DFT results

VMnAl2 [P4/mmm], biaxially strained by +3% in the (001) plane, cell otherwise fixed by DFT (r2SCAN) => net spin moment 0.85 μB per atom
Cr3Rh13 [Amm2] by DFT (r2SCAN) => net spin moment 0.00 μB per atom